Compound & Symmetry & Case & Functional & Result \\
\hline
Pd(IO3)2 & Pbca & interstitial Pd, in equilibrium with the phases into which the crystal would decompose & r2SCAN+rVV10 with HSE06 band edges & defect formation energy of the +2 charge state for E_F at the valence band edge 0.60 eV; defect formation energy of the +1 charge state for E_F at the valence band edge 1.30 eV; defect formation energy of the 0 charge state for E_F at the valence band edge 2.91 eV; defect formation energy of the -1 charge state for E_F at the valence band edge 5.20 eV \\
PdK2As2Se6 & P-3 & - & r2SCAN+SOC & spin-splitting energy ΔE (VB) 0.00 meV; spin-splitting parameter α of the valence band 0.00 eV Å; conduction-band spin splitting Δ_c 0.00 meV; CB spin-splitting coefficient α 0.00 eV Å \\
Fe2BP3O12 & P63/m & - & r2SCAN+U & density of states effective mass for electrons 28 m0; electron effective density of states (Nc) at 300 K 3.8e+21 cm^-3; energy distance to the next-lowest conduction band with the same spin orientation 0.00 eV; effective mass (holes) 13 m0; m_dh* 20 m0; effective density of states in the valence band at 300 K 2.2e+21 cm^-3 \\
La2Hf2O7(110)/TiO2(100) [P42/mnm] interface & - & - & r2SCAN+rVV10 with HSE06 band edges & VBO (film relative to the substrate) -0.08 eV; CBO (film relative to the substrate) 2.45 eV \\
C8H6N2O4 & C2221 & - & r2SCAN+rVV10 & elastic tensor component C44 5.0 GPa; elastic tensor component C55 9.6 GPa; elastic tensor component C66 2.4 GPa \\
Sn3BaTe4 & Cmmm & - & r2SCAN+rVV10 & E_above_hull 63 meV atom⁻¹; crystal binding energy relative to isolated atoms 3.51 eV per atom; mass density 5.99 g/cm³; spin-orbit-corrected formation energy per atom -0.666 eV per atom \\
BeNa2SiSe4 & Pc & - & HISS & band gap calculated with HISS 4.18 eV; theoretical excess of the smallest direct bandgap over the fundamental bandgap at the HISS level 0.00 eV \\
Mg3ZnS4 & P-43m & electrons & r2SCAN+SOC & peak thermoelectric power factor per relaxation time at 600 K for a thermopower magnitude of 100 μV/K or more 5.7 ×10¹⁰ W/(m K² s); peak thermoelectric power factor per relaxation time at 900 K for a thermopower magnitude of 100 μV/K or more 12 ×10¹⁰ W/(m K² s) \\